Simulation summary

At the HSE06+D3 level, β-InSe in P63/mmc shows a volume of the unit cell of 226.3 Å³ and a number of atoms in the cell of 8.
According to r²SCAN, cubic Cu₃IO₄ in Fm3̄m, No. 225 has a conventional cell volume of 801.3 Å³, a number of formula units Z of 8 and a volume per atom of 12.52 Å³.
According to PET-OMAD-S (machine-learned potential), trigonal NbTaN in P3m1, No. 156 has a volume of the unit cell of 39.70 Å³, a number of atoms in the cell of 3 and a volume per atom of 13.23 Å³.
According to r²SCAN, orthorhombic GaZnIrSc in Pmn2₁, No. 31 has a conventional cell volume (Z = 2) of 122.0 Å³.
At the GGA-PBE level, cubic TlCsF₃ in Fm3̄m, No. 225 shows a volume of the unit cell of 927.0 Å³ and a number of atoms in the cell of 40.
At the GGA-PBE level, Ba4In2S5Te2 in P4/mbm shows a cell volume of 803.0 Å³ and a number of formula units Z of 2.
At the r²SCAN level, orthorhombic RuDyB₂ in Pnma, No. 62 shows a unit-cell volume of 197.6 Å³, a number of atoms in the cell of 16 and a volume per atom of 12.35 Å³.
According to r²SCAN, orthorhombic Ti₃CSe in Cmcm, No. 63 has a unit-cell volume of 276.0 Å³, a number of formula units Z of 4 and a volume per atom of 13.80 Å³.
According to GFN1-xTB (tight binding), trigonal ordered Sn₀.₂₅Ge₀.₇₅ in P3m1, No. 156 has a unit-cell volume (8 atoms) of 209.7 Å³.
According to r²SCAN, rhombohedral ordered ZnSe₀.₇₅S₀.₂₅ in R3m, No. 160 has a unit cell volume (hexagonal axes) of 526.1 Å³ and a number of atoms in the cell of 24.
According to HSE06, tetragonal Rh₂TaMg in P4/mmm, No. 123 (remark: doubtful: it relaxed to a cell whose proportions differ from the given one's by over 8%) has a conventional cell volume of 62.16 Å³ and a number of atoms in the cell of 4.
According to r2SCAN+rVV10, monoclinic La₁₀As₃Se₇ in C2/m, No. 12 has a unit cell volume of 1140 Å³, a number of formula units Z of 2 and a volume per atom of 28.49 Å³.
According to PBEsol+D3(BJ), monoclinic GaIn₃TeSeS₂ in Cm, No. 8 has a volume of the conventional unit cell of 429.7 Å³ and a number of formula units Z of 2.
According to r²SCAN, CoNiPd2Si8 in Pmmm has a volume of the unit cell of 170.2 Å³ and a number of atoms in the cell of 12.
At the EAM (force field) level, tetragonal Cu₈Ag in I4/mmm, No. 139 shows a cell volume V of 224.5 Å³ and a number of atoms in the cell of 18.
At the LDA level, tetragonal CdHgSeTe in P4̄m2, No. 115 shows a volume of the conventional unit cell of 241.2 Å³ and a number of atoms in the cell of 8.
According to r²SCAN, orthorhombic NiHf₃ in Cmcm, No. 63 has a unit cell volume of 306.8 Å³, a number of formula units Z of 4 and a volume per atom of 19.17 Å³.
At the GGA-PBEsol level, nickeline (NiAs) in P63/mmc shows a volume of the conventional unit cell of 55.54 Å³ and a number of atoms in the cell of 4.
At the r2SCAN+U level, triclinic V₁₂Sr₁₆O₃₉ in P1, No. 1 shows a cell volume (Z = 1) of 834.8 Å³ and a volume per atom of 12.46 Å³.
According to GGA-PBEsol, monoclinic Al₂In₄P₃As₃ in Cm, No. 8 has a unit cell volume (24 atoms) of 598.6 Å³.
According to r²SCAN, monoclinic ZrLa₃N₄ in C2/m, No. 12 has a cell volume V (Z = 2) of 264.3 Å³ and a volume per atom of 16.52 Å³.
At the GGA-PBEsol level, monoclinic HfSi₂N₄ in Pm, No. 6 shows a cell volume (14 atoms) of 171.1 Å³ and a volume per atom of 12.22 Å³.
According to r2SCAN+SOC, rhombohedral NiLa₂Si in R3m, No. 160 has a unit cell volume (hexagonal axes, 12 atoms) of 275.7 Å³ and a volume per atom of 22.98 Å³.
According to CHGNet 0.3.0+D3(BJ) (machine-learned potential), monoclinic methane in C2/c, No. 15 has a unit cell volume (Z = 4) of 154.8 Å³.